| crystal | space group | method | result |
|---|---|---|---|
| Mn<sub>2</sub>PdPt<sub>3</sub> | Pmc2<sub>1</sub>, orthorhombic | r2SCAN | plasma energy ħω_p 3.36 eV; root-mean-square Fermi velocity 3.91 ×10⁵ m/s; interconnect figure of merit ρλ 18.9 ×10⁻¹⁶ Ω m²; plasma frequency along the direction where it is lowest 2.52 eV; maximum plasma energy ħω_p 4.07 eV; ρλ product along the best axis 13.8 ×10⁻¹⁶ Ω m² |
| Ca5Sn2Bi6 | Pbam | r2SCAN+rVV10 | plasma energy ħω_p 0.23 eV; root-mean-square Fermi velocity 2.46 ×10⁵ m/s; plasma frequency along the direction where it is lowest 0.19 eV; maximum plasma energy ħω_p 0.28 eV |
| SrCuP | P6<sub>3</sub>/mmc, hexagonal | r2SCAN | plasma energy ħω_p 0.66 eV; root-mean-square Fermi velocity 2.65 ×10⁵ m/s; interconnect figure of merit ρλ 343 ×10⁻¹⁶ Ω m²; plasma frequency along the direction where it is lowest 0.34 eV; maximum plasma energy ħω_p 0.77 eV; ρλ product along the best axis 264 ×10⁻¹⁶ Ω m² |